Cd2CoO4 [Fddd], start: r²SCAN by DFT (r2SCAN) => energy gap E_g of the r²SCAN calculation used as input to G₀W₀ 0.87 eV